First-principles data

Compound & Space group & Case & Method & Remark & Result & expt. \\
\hline
claudetite II (As2O3) & - & - & r²SCAN+rVV10 & - & energy above the hull (EAH) 7 meV atom⁻¹; energy of cohesion 4.23 eV atom⁻¹; theoretical density 4.11 g/cm^3 & cohesive energy = 4.1007 eV per atom (claudetite, 0 K), density = 4020 kg/m³ (monoclinic (claudetite II)) \\
La2W2O9 & P-1 & N on O's site, site 2i at 0.49 0.15 0.72, in the growth that favours it most & r²SCAN with HSE06 band edges & further charges may be stable & formation energy at the VBM for charge state +3 -2.79 eV; formation energy at the VBM for charge state +2 -1.36 eV; formation energy at the VBM for charge state +1 0.26 eV; formation energy at the VBM for charge state 0 2.57 eV; formation energy at the VBM for charge state -1 4.41 eV & - \\
LaIrPt & P-6m2 & - & r²SCAN & - & computed band gap 0.00 eV & - \\
MoPtZn & P4mm & - & AM05 & - & near-Fermi-level density of states (DOS, window half-width ≈ 0.2 eV) 0.587 states/eV per atom & - \\
Cs3O & #193 & - & r²SCAN+rVV10 & - & energy of cohesion 2.21 eV atom⁻¹; theoretical density 2.83 g/cm^3 & - \\
Rh2ZrSn & #139 & Mössbauer signal from 119Sn nuclei & r²SCAN & - & isomeric shift of Sn referred to CaSnO3 or SnO2 1.41 mm/s; QS(Sn) -0.35 mm/s; tin electric field gradient (V_zz) 4.18 ×10²¹ V/m²; electric field gradient asymmetry η at the tin nucleus 0.00 & - \\
CaBi2O6 & P42/mnm & electrons & r²SCAN + SOC & The undoped crystal's own electrons and holes change the coefficient by 10 μV/K or more up to 10¹⁸ per cm³ at 300 K, up to 10¹⁹ at 600 K and up to 10¹⁹ at 900 K, and the second set's often at heavier doping and lower temperature too. Those values hang on the gap, and on giving electrons and holes the same relaxation time. r2SCAN usually makes a gap too narrow. HSE06 gives these bands a gap of 0.99 eV & thermopower at 600 K for a doping level of 1e+18 cm⁻³ -137 μV K⁻¹; thermopower at 600 K for a doping level of 1e+19 cm⁻³ -146 μV K⁻¹; thermopower at 600 K for a doping level of 1e+20 cm⁻³ -81 μV K⁻¹ & - \\
AgIn(SeO4)2 & #148 & - & r²SCAN & - & Bader partial charge averaged over Ag sites 0.78 e; Bader partial charge averaged over In sites 2.11 e; Bader partial charge averaged over Se sites 2.97 e; Bader partial charge averaged over O sites -1.10 e & - \\
FeCo3 & #221 & - & r²SCAN & - & maximum atomic magnetic moment μ_max 2.92 μB; μ_0M_s 2.15 T; absolute spin polarisation at the Fermi level 54 %; FM stabilisation energy against the most favourable competing order 191 meV per magnetic atom & - \\
HoRhGe2 & #71 & - & r²SCAN & - & CIE L* 74; a* coordinate in CIELAB color space 0.00; CIELAB b* 0.00; chroma (C*_ab) 0.00 & - \\
wurtzite GaN & - & interstitial zirconium (Zr_{i}) diffusion, q = +4 & r²SCAN & In r2SCAN a form with the displaced host atom further from the guest, or the host further rearranged, lies up to 0.2 eV below the lowest compact form & migration energy for two-dimensional diffusion in the (0 0 1) plane 1.36 eV; upper limit on E_mig for 3D diffusion 2.09 eV & - \\
Sc3As5O12 & I-43m & - & r²SCAN & - & bulk modulus 86 GPa & - \\
CdAu2O4 & #88 & temperature: 300, grain: 50 & Boltzmann equation in PET-MAD, on a structure that the potential relaxed and DFT didn't & - & average lattice thermal conductivity at room temperature for a grain size of 50 nm (BTE, machine-learning potential) 3.86 W/mK & - \\
C2H12F6N2Si & #58 & - & HSE06 & - & computed smallest direct gap 9.38 eV; computed energy gap including spin-orbit interaction 9.29 eV & - \\
CaPb4Te5 & #12 & - & r²SCAN+rVV10 & - & formation enthalpy -0.77 eV atom⁻¹ & - \\
monoclinic BaIrO3 & C2/m & - & r²SCAN & - & CIE L* 46; a* coordinate in CIELAB color space 9; CIELAB b* -5; chroma (C*_ab) 10 & - \\
CsBaYWO6 & #216 & temperature: 300 & Boltzmann equation in PET-MAD, on a structure that the potential relaxed and DFT didn't & - & average lattice thermal conductivity at room temperature from the Boltzmann transport equation with a machine-learned potential 3.20 W/mK; lattice contribution to the thermal conductivity at room temperature, maximum over all directions (Boltzmann transport, machine-learnt potential) 3.20 W/mK; phonon thermal conductivity κ_ph in the direction where it is lowest, from the Boltzmann equation with an ML potential at room temperature 3.20 W/mK; highest-to-lowest directional ratio of lattice thermal conductivity κ_l at room temperature obtained by solving the BTE with a machine learning potential (MLP) 1.00; Tr(κ_L)/3 of the isotope-pure crystal at room temperature from the phonon Boltzmann equation with an ML interatomic potential 3.21 W/mK; average phonon linewidth-to-frequency ratio at room temperature from the Boltzmann transport equation with a machine-learned interatomic potential 2.48 % & - \\
CoRuP2 & #11 & +0.5% uniaxial strain along [010] & PBEsol+DMFT & - & maximum dynamically screened moment of a d shell in the paramagnetic state 0.077 μB; largest instantaneous d-shell magnetic moment 1.425 μB; m*/m_band 1.179 & - \\
PdFe8Pt3 & #10 & - & PBEsol & - & formation enthalpy -0.05 eV atom⁻¹ & - \\
Na3CeSc2S6 & C2/m & - & r²SCAN & - & energy separation to the next valence band of the same spin 1.99 eV; absolute energy difference between the majority- and minority-spin VBMs 1.96 eV & - \\
Zr2Co2In & #127 & single lanthanum impurity atom & r²SCAN & it replaces Zr; with a chemical potential of -0.52 eV for the replaced atom & heat of solution ΔH_sol from the pure element 0.78 eV & - \\
C15 NbCo2 & Fd-3m & +3% biaxial strain in the (001) plane, other dimensions held & HSE06 & - & computed band gap 0.00 eV & unstrained NbCo2 (MgCu2 type, Fd-3m): band gap = 0 eV (a metal, no gap) \\
Ti2MoAl & #225 & - & r²SCAN & - & interband ε_2 at 3 eV 22; interband ε_2 at 5 eV 7.7 & - \\
Y3Au3Sb4 & #220 & temperature: 600, bands: hse06, carriers: holes, doping: 19 & AMSET without the carriers' screening of phonons (r²SCAN's bands fitted to HSE06's, with spin-orbit coupling) & - & thermoelectric power from AMSET for 10¹⁹ holes/cm³ at 600 K 524 μV K⁻¹; maximum p-type power factor at 600 K from AMSET 65.7 μW/(cm K²); p-type PF_max (AMSET, best axis, 600 K) 65.7 μW/(cm K²); best-to-worst-axis S²σ ratio at 600 K from AMSET, at the hole concentration that maximises the best-axis S²σ 1.0; maximum p-type thermoelectric figure of merit at 600 K (assumed κ_L) 1.90 & - \\